Computed values

r²SCAN0 predicts that orthorhombic RbCa23Zr3TaO32 (Amm2, orthorhombic) has an atomic volume of 14.6 Å3/atom.